rhombohedral boron monoselenide in R-3m
functional: DFT-HSE06
theoretical band-gap energy: 2.65 eV

delta-SnAu in P63/mmc
functional: RPA@r2SCAN
ΔHf: -0.12 eV/atom
experiment: formation enthalpy -30.5 kJ/mol (hexagonal, 298 K)

trigonal Al3Ti9C2N in P-3m1
functional: PET-OMat-S (machine-learned potential)
ΔHf: -0.75 eV/atom

Cr4CN3 in P-6m2
functional: DFT-r2SCAN
atomic volume: 8.1 Å3/atom

monoclinic LiWMoO11P2 in Cm
functional: r2SCAN+U
paramagnetic Curie–Weiss temperature: -7.9 K

trigonal SnLaTe3 in P-31m
functional: MACE-MPA-0+D3(BJ) (machine-learned potential)
ΔHf: -0.76 eV/atom

CaScZr2N4 in Imma
functional: DFT-r2SCAN
⟨V_Bader⟩(Ca): 10.7 Å^3
⟨V_Bader⟩(Sc): 9.5 Å^3
⟨V_Bader⟩(Zr): 11.1 Å^3
⟨V_Bader⟩(N): 14.2 Å^3

tetragonal Ga2CoSe4 in I-4
functional: DFT-r2SCAN
net magnetization: 0.00 μB per atom